PaCo6Si4 in P-6m2 | r2SCAN | D(E_F) with spin-orbit interaction 0.43 per eV per atom
tetragonal Pt2Si(100) grown on monoclinic TaON(111) | r²SCAN+rVV10 | shortest nearest-neighbor distance across the interface 1.76 Å | interface dipole 0.545 eV
V8Al7 in P42/mnm | r2SCAN | Fermi-level DOS projected onto V 3d orbitals (per eV per V atom) 1.04 | Fermi-level DOS projected onto Al 3p orbitals (per eV per Al atom) 0.18
Mg3MnN4 in Pmn2_1 | r2SCAN | magnesium phonon band centre 305 1/cm | manganese phonon band centre 371 1/cm | nitrogen phonon band centre 508 1/cm
RhCu2Ga7 in P4/mnc, (110)-oriented surface | r2SCAN | surface energy γ 0.92 J/m^2
Cd2VO3(PO4) in Cm | r²SCAN shifted to the HSE06 gap | refractive index at 589 nm for light polarized at 19° to a 1.91 | refractive index n_b at 589 nm 1.96 | refractive index (589 nm, 32° from c) 1.97
NaDyNiWO6 in P2_1, calculated at 600 K | r²SCAN+U | a-axis lattice thermal conductivity of a single 100 nm grain 2.0 W m⁻¹ K⁻¹ | b-axis lattice thermal conductivity of a single 100 nm grain 2.1 W m⁻¹ K⁻¹ | single-grain lattice thermal conductivity κ_l (c axis, 100 nm grain) 1.6 W m⁻¹ K⁻¹
VMoNi2 in P4/mmm | r2SCAN | second-order elastic constant C11 302 GPa | second-order elastic constant C12 243 GPa | second-order elastic constant C13 177 GPa | second-order elastic constant C33 371 GPa | second-order elastic constant C44 152 GPa | second-order elastic constant C66 169 GPa
MgHg2S3 in Cmc2_1, S self-interstitial (S_i) | r²SCAN+rVV10 with HSE06 band edges (remark: further charges may be stable) | (4+/3+) CTL above the VBM 0.05 eV | (4+/3+) CTL below the CBM 1.70 eV | (3+/2+) CTL above the VBM 0.10 eV | (3+/2+) CTL below the CBM 1.66 eV | (2+/0) CTL above the VBM 0.67 eV | (2+/0) CTL below the CBM 1.08 eV
V2FeRu in P4/mmm | r2SCAN | vanadium electric field gradient (V_zz) 0.10 ×10²¹ V/m² | asymmetry parameter of the electric field gradient at V 0.00 | V quadrupolar coupling magnitude 0.129 MHz | highest nuclear quadrupole resonance frequency of vanadium 0.028 MHz | iron electric field gradient (V_zz) 1.46 ×10²¹ V/m² | asymmetry parameter of the electric field gradient at Fe 0.00
hexagonal trilithium phosphide in P6_3/mmc, substitutional vanadium impurity at the Li site, 4f site at (1/3, 2/3, 0.58) | r²SCAN with HSE06 band edges | unpaired-spin count for q = +2 2 | unpaired-spin count for q = +1 3 | unpaired-spin count for q = 0 4
Li5Mn3Cr2O10 in P-1 | HSE06 | largest sphere-integrated Mn moment magnitude 3.38 Bohr magnetons | largest sphere-integrated Cr moment magnitude 2.39 Bohr magnetons | largest sphere-integrated O moment magnitude 0.13 Bohr magnetons
V2P4S13 in P-1 | r²SCAN+rVV10 shifted to the HSE06 gap | refractive index at 589 nm for light polarized at 52° to a 2.24 | index of refraction at 42° to the b-axis for a wavelength of 589 nm 2.48 | refractive index (589 nm, 36° from c) 2.58
PbHgCl4 in C2/c | r²SCAN+rVV10 | mean energy of the filled chlorine 3p states measured from the valence band edge -1.60 eV
wurtzite BeO in P63mc, +2.4% uniaxial strain along [1-100] | HSE06 | theoretical E_g 9.32 eV [observed: unstrained BeO (P63mc): band gap = 10.5 eV (300 K, average over anisotropy)]
Mg6MnO8 in Fm-3m | r²SCAN, for its lowest face | γ_s 1.14 J/m^2